{"formula": "RhMn4Ti5", "sg": "P4/mmm, No. 123", "xc": "r2SCAN", "E_f [eV atom⁻¹]": -0.3}
{"formula": "Ti0.233Zr0.767S3", "sg": "P21/m", "case": "random alloy", "xc": "r2SCAN+rVV10", "E_f [eV atom⁻¹]": -1.4}
{"formula": "rock-salt lanthanum monoarsenide", "sg": "Fm-3m, No. 225", "xc": "r2SCAN+rVV10", "E_f [eV atom⁻¹]": -1.8, "observed": "formation enthalpy -73 kcal/mol (NaCl structure)"}
{"formula": "CuAgGe2N2O2", "sg": "Pm", "xc": "r2SCAN", "E_f [eV atom⁻¹]": -0.6}